Computed values

DFT (r2SCAN) gives the (11-20) surface of Sc4PtZn2Ga in R-3m (ending in Sc4PtZn2Ga over Sc4PtZn2Ga) a Sc surface-atom displacement along the outward normal, referenced to the slab center of 0.05 Å, a Pt surface-atom displacement along the outward normal, referenced to the slab center of -0.36 Å, a Zn surface-atom displacement along the outward normal, referenced to the slab center of -0.01 Å and a Ga surface-atom displacement along the outward normal, referenced to the slab center of 0.10 Å.
DFT (r2SCAN) gives a NbNaS₂(10-14) slab in P6₃/mmc (S-terminated, with S beneath) a S surface-atom displacement along the outward normal, referenced to the slab center of -0.04 Å.
DFT (r2SCAN) predicts that a (102) slab of KNbF₆ (potassium hexafluoroniobate) in P4₂/mcm (F-terminated, with F and F beneath) has a F surface-atom displacement along the outward normal, referenced to the slab center of 0.00 Å.
DFT (r2SCAN) predicts that a (101) slab of CuO (cupric oxide) in P4₂/mmc (O-terminated, with 2 Cu beneath) has an O surface-atom displacement along the outward normal, referenced to the slab center of -0.14 Å.
DFT (r2SCAN) gives a Co₁₃Fe₂(120) slab in P-1 (Co13Fe2-terminated, with Co13Fe2 beneath) a Co surface-atom displacement along the outward normal, referenced to the slab center of -0.06 Å and a Fe surface-atom displacement along the outward normal, referenced to the slab center of 0.06 Å.
DFT (r2SCAN) gives an AlAu₂Sr(101) slab in Pnma (Au-terminated, with Sr and Au beneath) an Au surface-atom displacement along the outward normal, referenced to the slab center of -0.17 Å.
r2SCAN+U gives a CoBa₂O₄(001) slab in Pnma (Ba-terminated, with 2 O beneath) a Ba surface-atom displacement along the outward normal, referenced to the slab center of -0.16 Å.
r2SCAN+rVV10 predicts that a Sn₂RbBr₅(001) slab in I4/mcm (terminated by a half-occupied layer of Rb, with 2 Br beneath) has a Rb surface-atom displacement along the outward normal, referenced to the slab center of -0.33 Å.
DFT (r2SCAN) gives an IrCoTaMg(100) slab in F-43m (terminated by a half-occupied layer of MgTa, with CoIr beneath) a Mg surface-atom displacement along the outward normal, referenced to the slab center of 0.05 Å and a Ta surface-atom displacement along the outward normal, referenced to the slab center of -0.30 Å.
r2SCAN+U gives a Ba₂VO₉P₂(20-1) slab in C2/c (terminated by a half-occupied layer of Ba₂O₂, with OP, 2 O, VO, 2 O, OP, Ba₂O₂ and OP beneath) a Ba surface-atom displacement along the outward normal, referenced to the slab center of -0.30 Å and an O surface-atom displacement along the outward normal, referenced to the slab center of 0.02 Å.
r2SCAN+rVV10 gives the (102) surface of Cu2C3N3H5I2 in P-1 (ending in H over CN) a H surface-atom displacement along the outward normal, referenced to the slab center of -0.45 Å.
r2SCAN+rVV10 gives a BiCa₄SbO(110) slab in I4mm (terminated by a half-occupied layer of Ca, with Ca₂BiSbO beneath) a Ca surface-atom displacement along the outward normal, referenced to the slab center of -0.26 Å.
DFT (r2SCAN) predicts that a Cu3Au-type Pt₃V(100) slab (terminated by a half-occupied layer of Pt, with VPt beneath) has a Pt surface-atom displacement along the outward normal, referenced to the slab center of -0.34 Å.
r2SCAN+U predicts that a CrCsP₂O₇(110) slab in P2₁/c (O-terminated, with CsO and Cs beneath) has an O surface-atom displacement along the outward normal, referenced to the slab center of 0.00 Å.
DFT (r2SCAN) gives a Gd₂CCl(01-12) slab in R-3m (Gd-terminated, with CCl beneath) a Gd surface-atom displacement along the outward normal, referenced to the slab center of -0.11 Å.
DFT (r2SCAN) gives a BaGe₇P₁₂(11-20) slab in R-3 (terminated by a half-occupied layer of BaGe, with P beneath) a Ge surface-atom displacement along the outward normal, referenced to the slab center of 0.01 Å and a Ba surface-atom displacement along the outward normal, referenced to the slab center of -0.65 Å.
DFT (r2SCAN) predicts that a MgZn2-type Mg₂Ba(0001) slab (terminated by a half-occupied layer of Mg, with Ba beneath) has a Mg surface-atom displacement along the outward normal, referenced to the slab center of -0.37 Å.
DFT (r2SCAN) predicts that a Ruddlesden-Popper ZrBa₂O₄(110) slab in I4/mmm (terminated by a half-occupied layer of O, with Ba₂ZrO₂ beneath) has an O surface-atom displacement along the outward normal, referenced to the slab center of -0.41 Å.
r2SCAN+rVV10 predicts that a WBaS₄(011) slab in P2₁/c (S-terminated, with S, Ba, W and S beneath) has a S surface-atom displacement along the outward normal, referenced to the slab center of -0.04 Å.
DFT (r2SCAN) predicts that an InNi₂Y₂(110) slab in Cmmm (Y-terminated, with Ni beneath) has an Y surface-atom displacement along the outward normal, referenced to the slab center of -0.12 Å.
DFT (r2SCAN) predicts that a Cu₂Ba₄O₇(100) slab in P2₁/c (Ba₂O₂-terminated, with Cu₂O₃ beneath) has a Ba surface-atom displacement along the outward normal, referenced to the slab center of 0.00 Å and an O surface-atom displacement along the outward normal, referenced to the slab center of -0.01 Å.
DFT (r2SCAN) predicts that the (101) surface of Sc2Co in I4/mcm (ending in Sc over Co) has a Sc surface-atom displacement along the outward normal, referenced to the slab center of -0.02 Å.
DFT (r2SCAN) predicts that the (011) surface of Re3S4Br in P21/c (ending in Br over S) has a Br surface-atom displacement along the outward normal, referenced to the slab center of 0.02 Å.
DFT (r2SCAN) gives a (100) slab of BaC₂O₄ (barium oxalate) in P-1 (Ba-terminated, with 2 O beneath) a Ba surface-atom displacement along the outward normal, referenced to the slab center of -0.13 Å.